Computed values

Task: estimate the r2SCAN, at 300 K with vibrations result for Sc3ZrB8 (P6/mmm).
Answer: volume at 300 K with vibrations by r2SCAN 10.23 Å³ per atom

Task: estimate the r2SCAN, at 300 K with vibrations result for Li₄NiGa₂ (#166).
Answer: volume at 300 K with vibrations by r2SCAN 14.27 Å³ per atom

Q: What does r2SCAN, at 300 K with vibrations give for Dy₃Mg₁₃ (#221)?
A: The volume at 300 K with vibrations by r2SCAN is 24.41 Å³ per atom.

Q: What does r2SCAN, at 300 K with vibrations give for CaPdO₃ (#63)?
A: The volume at 300 K with vibrations by r2SCAN is 11.35 Å³ per atom.